Simulation summary

Compound & Symmetry & System & Theory & Remark & Result \\
\hline
BaCaO2 & Pnma & holes & r2SCAN with spin–orbit coupling & - & thermopower at 900 K for a doping level of 1e+18 cm⁻³ 760 μV/K; thermopower at 900 K for a doping level of 1e+19 cm⁻³ 561 μV/K; thermopower at 900 K for a doping level of 1e+20 cm⁻³ 364 μV/K; thermopower at 900 K for a doping level of 1e+21 cm⁻³ 178 μV/K \\
YPSe$_3$S & P-1 & - & r2SCAN+rVV10 & - & electron effective mass m$_e$* (18° off the b-axis) 0.50 m_0; electron mass in a direction 24° away from the perpendicular to the b–c plane 0.72 m_0; electron effective mass at 16° from the normal to the ab plane 5.8 m_0 \\
ordered Mg$_{0.8}$Zn$_{0.2}$Se & R3m & at 300 K & r2SCAN+rVV10 & - & upper cut-off frequency enclosing 50% of the integrated spectral thermal conductivity κ(ω) for 100 nm grains 67 1/cm; upper cut-off frequency enclosing 90% of the integrated spectral thermal conductivity κ(ω) for 100 nm grains 118 1/cm \\
LaAu$_2$Ge$_3$ & I4/mmm & - & r2SCAN meta-GGA & - & bulk resistivity times mean free path along the axis where the product is largest 57.9 ×10⁻¹⁶ Ω m² \\
a-Nb–Ge–Zr–O (21.4 at.% Nb, 4.2 at.% Ge, 4.2 at.% Zr and 70.2 at.% O) & - & - & r2SCAN+rVV10 & a learned potential made the glass & mean Born charge of Ge 3.93 e; mean Born charge of Nb 6.02 e; mean Born charge of O -2.40 e; mean Born charge of Zr 5.53 e \\
TiAuIn$_2$ & P4/mmm & - & r2SCAN meta-GGA & - & slope of ln(magnetic moment) vs. ln(volume) 6.79; bulk modulus 95.6 GPa \\
CsH$_2$PO$_4$ (cesium dihydrogen phosphate) & P2$_1$/c & - & HSE06 hybrid DFT & - & calculated energy gap 7.07 eV \\
Hf$_2$Si (dihafnium silicide) & I4/mcm & -1.2% biaxial strain in the (001) plane & DFT (PBEsol) & - & V/N 17.9 Å3/atom \\